[DFT-PBE] PbPt8 [I4/mmm]: cell volume = 296.3 Å³, number of formula units Z = 2, volume per atom = 16.46 Å³
[DFT-PBE] fluorite-type magnesium fluoride: cell volume V = 123.8 Å³, number of formula units Z = 4, volume per atom = 10.32 Å³
[DFT (LDA)] zinc-blende Si0.5Ge0.5: cell volume (8 atoms) = 167.5 Å³, volume per atom = 20.94 Å³
[DFT-r2SCAN] Ni2LaSrN2 [P-4m2]: cell volume V = 99.62 Å³, number of atoms in the cell = 6, volume per atom = 16.60 Å³